Formula  Symmetry  Method  Remark  Net magnetic moment [μB per formula unit]
tetragonal MgCuLiSiSe4  No. 82  r2SCAN+rVV10  -  0.00
MgZrF6  Fm-3m  DFT-r2SCAN  -  0.00
Mo3Se2I2  P1  DFT-r2SCAN  -  0.00
RbOsReO8  I-4  DFT-r2SCAN  -  0.00
hexagonal BaK2  No. 194  r2SCAN+rVV10  the magnetic order is undecided  0.27
Ni8Li3Cu  P-3m1  DFT-HSE06  another spin order may be lower  5.91
tetragonal Al8Mn4Th  No. 139  DFT-r2SCAN  -  0.00
monoclinic WHfO5  No. 15  DFT-HSE06  -  0.00
cubic Ir7Ni  No. 225  mBEEF  -  2.45
monoclinic ReGe2  No. 12  DFT-r2SCAN  -  0.00
rhombohedral Ac7Na3Cs4O14  No. 166  DFT-r2SCAN  -  0.00
Y6CrTe2  P-62m  DFT-r2SCAN  -  0.00